Computed values

r²SCAN predicts that TaGa2 (Pnma) has a bulk elastic modulus of 153 GPa.
PBEsol gives Ag3CuAu2Sn2 (Amm2) a bulk elastic modulus of 109 GPa.
r²SCAN predicts that Y2Ir12P7 (P-3) has a bulk elastic modulus of 238 GPa.
r²SCAN gives Na5Y4Si4O16F (I-4) a bulk elastic modulus of 116 GPa.
r²SCAN gives GdIn31O48 (P2) a bulk elastic modulus of 168 GPa.
r²SCAN predicts that CaYCu4Si4 (P4/mmm) has a bulk elastic modulus of 113 GPa.
MACE-MPA-0 (machine-learned potential) predicts that V6MoFe (Pm-3) has a bulk elastic modulus of 154 GPa.
r²SCAN gives MnCu6Al (P-6m2) a bulk elastic modulus of 145 GPa.